Crystal; Symmetry; Theory; Result
TeCl4; C2/c; HSE06+D3; "unit cell volume (Z = 16) 2334 Å³; volume per atom 29.18 Å³"
Li2SrCu2P2; R-3m; DFT (r2SCAN); volume of the conventional unit cell (hexagonal axes, Z = 3) 343.1 Å³